[PBEsol] MgZn3S4 (Pm): unit cell volume (8 atoms) = 160.3 Å³, volume per atom = 20.04 Å³